First-principles data

r²SCAN + spin-orbit coupling run on CaMgSn in Pnma, holes (remark: The undoped crystal's own electrons and holes change the coefficient by 10 μV/K or more up to 10²⁰ per cm³ at 300 K, up to 10²⁰ at 600 K and up to 10²⁰ at 900 K, and the second set's often at heavier doping and lower temperature too. Those values, of which some even have their sign reversed, hang on the overlap, and on giving electrons and holes the same relaxation time. r2SCAN can close a real gap. HSE06 gives these bands no gap) finished: Seebeck coefficient at 300 K (doping 1e+18 per cm³) = -34 μV/K, Seebeck coefficient at 300 K (doping 1e+19 per cm³) = -28 μV/K, Seebeck coefficient at 300 K (doping 1e+20 per cm³) = 40 μV/K, Seebeck coefficient at 300 K (doping 1e+21 per cm³) = 25 μV/K
DFT (r2SCAN) run on MnCo4Se8 in F-43m, No. 216, at 300 K finished: frequency below which heat is carried (50%) = 42 cm-1, frequency below which heat is carried (90%) = 90 cm-1